First-principles data

When BaCu<sub>6</sub>Si<sub>2</sub> (P4/mmm, #123) is calculated with r²SCAN, the conventional cell volume (Z = 1) is 149.7 Å³ and the volume per atom is 16.63 Å³.
When YLi₂RbCl₆ (R3̄, no. 148) is calculated with PBEsol, the volume of the conventional unit cell (hexagonal axes, Z = 3) is 852.3 Å³.
We ran r2SCAN+U on TlCuO (C2/c, #15) and found that its unit cell volume is 515.0 Å³ and its number of formula units Z is 8.
We ran r²SCAN on Y<sub>3</sub>P<sub>2</sub>S (Immm, #71) and found that its volume of the conventional unit cell is 267.8 Å³ and its number of formula units Z is 2.
When Ge<sub>2</sub>S<sub>4</sub>F (C2/c, #15) is calculated with r2SCAN+rVV10, the volume of the conventional unit cell (56 atoms) is 1433 Å³.
When Zr2S3Se (P3m1) is calculated with PBE+D3(BJ), the cell volume V (6 atoms) is 136.0 Å³.
When LiTiPtIn (F-43m, #216) is calculated with r²SCAN, the unit cell volume (Z = 4) is 253.6 Å³.
We ran r²SCAN on Co₂SmGe₂ (I4/mmm, no. 139) and found that its cell volume V is 162.6 Å³ and its number of atoms in the cell is 10.